Simulation summary

BiCLa4Sn (Cmcm); r²SCAN; centre of gravity of the occupied Bi 6p states with respect to the Fermi energy -2.52 eV
wurtzite GeSi (P63mc), holes; HSE06 with spin–orbit coupling; thermopower at 600 K for a doping level of 1e+18 cm⁻³ 478 μV/K; thermopower at 600 K for a doping level of 1e+19 cm⁻³ 290 μV/K; thermopower at 600 K for a doping level of 1e+20 cm⁻³ 136 μV/K
B5N3P2 (Imm2); PET-OMAD-S (machine-learned potential); heat of formation -0.6 eV atom⁻¹
C14H16O3S (P-1); r²SCAN+rVV10; energy above hull (E_hull) 148 meV/atom; cohesion energy 4.84 eV atom⁻¹; ρ 1.38 g cm⁻³
Hf3O8Sr2 (C2/m), 600 K; r²SCAN; phonon frequency below which 50% of the heat is carried 48 cm-1; phonon frequency below which 90% of the heat is carried 145 cm-1
Co5Si (Cmmm); GGA-PBEsol; net spin moment 0.9 μB per atom
CsAgSnF6 (P312); r²SCAN; calculated E_g^dir (with SOC) 3.05 eV
AsIn4PSb2 (R3m), at 1 GPa; MACE-MPA-0+D3(BJ) (machine-learned potential); lowest zone-center optical phonon frequency (negative if imaginary) 25.50 cm-1
O4VW (P2/c); r²SCANh; atomic volume 11 Å^3/atom
N8Sc3Zr5 (R-3m), dilute-limit Cu incorporation; r²SCAN; enthalpy of dissolution per Cu atom 1.33 eV; dissolution energy of copper at saturation 1.33 eV; volume change per Cu solute atom -1.5 Å3; enthalpy of solution at saturation relative to that from the pure element 0.00 eV
C6Ti5W (C2/m); r²SCAN; electronic DOS at the Fermi energy 0.28 per eV per atom
CuNSc3 (Cmcm); r²SCAN; atomic volume 16 Å^3/atom